With DFT (r2SCAN), we obtain for Ba6AuScHf4O18 [Immm] a unit cell volume (Z = 2) of 859.8 Å³.